DFT results

Within PBEsol, TaCoW2 [F-43m] (remark: not the ground state) is found to have a net magnetic moment of 1.54 μB per formula unit.
orthorhombic Ti₄CrC₃ [No. 57] was studied in r2SCAN, where its net magnetic moment equals 0.00 μB per formula unit.
cubic KRbReBr₆ [No. 216] was studied in LDA (remark: not the ground state), where its net moment per formula unit equals 3.00 μB.
hexagonal V₂CAs [No. 194] was studied in B3LYP, where its magnetic moment per formula unit equals 0.00 μB.
tetragonal K₂MnI₅Br [No. 107] was studied in PBEsol (remark: another spin order may be lower), where its magnetic moment equals 3.09 μB/formula unit.
Within r2SCAN, orthorhombic KNiCrF₆ [No. 74] is found to have a total magnetic moment of 1.00 μB/formula unit.
NiRh4Bi5 [C2/c] was studied in r2SCAN+rVV10, where its total magnetization equals 0.00 μB per formula unit.
trigonal TaV₂S₄Se₂ [No. 156] was studied in r2SCAN-L, where its net moment per formula unit equals 2.49 μB.
Within r2SCAN, Nb2MnCo2NiSb3 [Imm2] (remark: the magnetic order is undecided) is found to have a magnetic moment of 0.00 μB/formula unit.
Within PBE, rhombohedral CrMoN₂ [No. 166] (remark: not the ground state) is found to have a magnetic moment of 2.73 μB per formula unit.
Within r2SCAN+rVV10, BaIr2Si2 [P21/c] is found to have a total magnetic moment of 0.00 μB/formula unit.
Within r2SCAN, In2WN4 [P21/c] is found to have a total magnetization per formula unit of 0.00 μB.
rhombohedral MgMnTi₂O₆ [No. 146] was studied in r2SCAN, where its total magnetic moment equals 0.00 μB per formula unit.
Within r2SCANh, MgAlPSe [Pmn21] is found to have a magnetic moment of 0.00 μB/formula unit.
Within HSE06, Ga3AlSb4 [P-43m] is found to have a total spin moment of 0.00 μB per formula unit.
reedmergnerite (NaSi₃BO₈) was studied in r2SCAN, where its magnetic moment per formula unit equals 0.00 μB.
Within r2SCAN, monoclinic Ti₈Ru₁₃Ge₇ [No. 8] (remark: the magnetic order is undecided) is found to have a total magnetic moment of 0.00 μB/formula unit.
monoclinic BaCaCl₄ [No. 15] was studied in r2SCAN+rVV10, where its net moment per formula unit equals 0.00 μB.
WReTe4 [P-6m2] was studied in PBE (remark: another spin order may be lower), where its magnetic moment equals 0.75 μB/formula unit.
Within r2SCAN, orthorhombic Mn₃RhPt₄ [No. 65] is found to have a magnetic moment per formula unit of 4.49 μB.
Within r2SCAN, hexagonal CaNi₄Zn [No. 187] is found to have a total magnetic moment per formula unit of 1.17 μB.
tetragonal MnAl₂ [No. 123] was studied in HSE06 (remark: other calculations of this phase find no net moment), where its magnetic moment per formula unit equals 2.99 μB.
Within r2SCAN, rhombohedral Sr₃YTiO₆ [No. 167] is found to have a net magnetic moment of 0.00 μB per formula unit.
SrInAlSe4 [P4/nbm] was studied in r2SCAN+rVV10, where its magnetic moment equals 0.00 μB/formula unit.